{"compound": "Nb4W2CoCu", "space_group": "R-3m", "method": "r2SCAN meta-GGA", "unit-cell volume (hexagonal axes) [Å³]": 384.4, "number of formula units Z": 3}